r2SCAN gives Rb₂NaLi₂ReO₆ in C2/m an average Rb Bader charge of 0.85 e, an average Na Bader charge of 0.89 e, an average Li Bader charge of 0.89 e, an average Re Bader charge of 3.08 e and an average O Bader charge of -1.24 e. r²SCAN+rVV10 predicts that K₂AgYCl₆ in P2₁/c has an average K Bader charge of 0.87 e, an average Ag Bader charge of 0.65 e, an average Y Bader charge of 2.16 e and an average Cl Bader charge of -0.76 e. r²SCAN+U gives MoP₄O₁₂ in C2/c an average Mo Bader charge of 2.54 e, an average P Bader charge of 3.87 e and an average O Bader charge of -1.50 e. r2SCAN gives Sc₅Ni₂Ag in I4/mcm an average Sc Bader charge of 1.33 e, an average Ni Bader charge of -2.19 e and an average Ag Bader charge of -2.20 e.